{"formula": "Tm2Ru2O7", "sg": "Fd-3m", "case": "at 300 K", "xc": "r2SCAN", "phononic part of the thermal conductivity [W/mK]": 4.4, "κ_lat without phonon-isotope scattering [W/mK]": 4.4, "lattice thermal conductivity including grain-boundary scattering (100 nm grains) [W/mK]": 2.7, "lattice component of thermal diffusivity [mm²/s]": 1.6, "C_V per unit volume [MJ/(m³ K)]": 2.77, "heat-capacity-weighted anharmonic linewidth (% of frequency)": 3.4}
{"formula": "Pd2Te", "sg": "I4/mmm, no. 139", "xc": "PET-MAD-S 1.6 (machine-learned potential)", "E_f [eV atom⁻¹]": -0.23}